GGA-PBEsol predicts that SeSnTe (No. 12) ((100) in-plane biaxial strain of +1%) has a distance from tellurium to the furthest atom in its first coordination sphere of 3.256 Å and a perpendicular strain ε⊥ along the (100) normal of -1.524 %.
r2SCAN+D3(BJ) predicts that Ga₃Se₂Te (No. 8) ((001) in-plane biaxial strain of +1%) has a distance from tellurium to the furthest atom in its first coordination sphere of 2.656 Å and a perpendicular strain ε⊥ along the (001) normal of -0.315 %.